According to r2SCAN with HSE06 band edges, a ScNi₂/ZnO(0001) Schottky junction (remark: this method failed its lab check) has an electron barrier of -0.61 eV and a hole barrier of 3.11 eV.

According to r2SCAN+rVV10 with HSE06 band edges, 1L-Sb₂Te₃ in contact with NbSe₂ (remark: this method failed a lab check: a barrier's change between two contacts, against spectra) has an electron barrier of 0.542 eV and a hole barrier of 0.192 eV.

At the r2SCAN+rVV10 with HSE06 band edges level, Cmcm InBr(010) covered by Fm3̄m TiN(100) (remark: this method failed a lab check: a barrier's change between two metals on one substrate) shows an electron barrier of -0.03 eV and a hole barrier of 1.34 eV.

According to DFT-HSE06, C54-TiSi₂(010)//Si(001) interface, Y on Ti site (impurity sheet density 1.35×10¹⁴ cm⁻²) (remark: an idealized interface; the same calculation in r2SCAN failed its lab check) has an electron barrier of 0.35 eV and a hole barrier of 0.80 eV.

At the r2SCAN+rVV10 with HSE06 band edges level, Pnnm FeAs₂(010) covered by Fm3̄m YH₂(110) (remark: this method failed a lab check: a barrier's change between two metals on one substrate) shows an electron barrier of 0.40 eV and a hole barrier of 0.92 eV.

When the interface of Ge with LaAlO3 is measured, the valence band offset is 2.9 eV (Ge's edge is the higher, film, oxide grown by MBE, internal photoemission). When the interface of LaAlO3 with Ge is measured, the conduction band offset is 2.2 eV (in size). At the r2SCAN with hybrid band edges level, a-AlLaO₃ on a Ge substrate (remark: a learned potential made the glass; this method failed its lab check) shows an electron barrier of 3.098 eV and a hole barrier of 2.426 eV.

At the r2SCAN with HSE06 band edges level, a CoSi₂/Si(111) Schottky junction, with Y segregated at the interface (remark: this method failed its lab check) shows an electron barrier of 0.57 eV and a hole barrier of 0.55 eV.

According to r2SCAN with HSE06 band edges, a PdSn₄/3C-SiC(001) Schottky junction (remark: this method failed its lab check) has an electron barrier of 0.60 eV and a hole barrier of 1.62 eV.

According to r2SCAN with HSE06 band edges, ScAg4 on c-BN(110) (remark: this method failed its lab check) has an electron barrier of 2.43 eV and a hole barrier of 3.35 eV.

At the r2SCAN+rVV10 with HSE06 band edges level, F4̄3m TiPtSn(100) covered by Pm3̄m TiIr₃(100) (remark: this method failed a lab check: a barrier's change between two metals on one substrate) shows an electron barrier of 0.93 eV and a hole barrier of 0.28 eV.

At the r2SCAN+rVV10 with HSE06 band edges level, F4̄3m ZnS(110) covered by P4/nmm TaMoN(001) (remark: this method failed a lab check: a barrier's change between two metals on one substrate) shows an electron barrier of 1.25 eV and a hole barrier of 2.16 eV.

According to r2SCAN with HSE06 band edges, Ca on ZnTe(001) (remark: this method failed a lab check: a barrier's change between two contacts on one III–V crystal; this method failed a lab check: a barrier's change between two nitrides or other such compounds on Si or Ge) has an electron barrier of 0.44 eV and a hole barrier of 1.52 eV.

According to r2SCAN+rVV10 with HSE06 band edges, Pa3̄ PtP₂(110) covered by I4/mmm WSi₂(001) (remark: this method failed a lab check: a barrier's change between two metals on one substrate) has an electron barrier of 1.00 eV and a hole barrier of 0.76 eV.

At the r2SCAN with hybrid band edges level, amorphous Tb1O0.91N0.39 on 4H-SiC (remark: a learned potential made the glass; this method failed a lab check: barrier for electrons; 4f levels left out) shows an electron barrier of -0.164 eV.

At the r2SCAN+rVV10 with HSE06 band edges level, the Os(0001)–LaAlO₃(112̄0) (rhombohedral perovskite type) interface shows an electron barrier of 1.93 eV.

According to r2SCAN with HSE06 band edges, LaPd3 on β-Ga2O3(100) (remark: this method failed its lab check) has an electron barrier of 0.17 eV and a hole barrier of 4.02 eV.